DFT results

Compound	Symmetry	Case	Method	Film's refractive index n at 248 nm	Film's extinction coefficient k at 248 nm
Ca5Sn2As6	Pbam	gap: G0W0, wavelength: 248, period: 100, width: 30, height: 150	r2SCAN with the gap of G0W0 from r2SCAN, with independent particles	2.48	2.38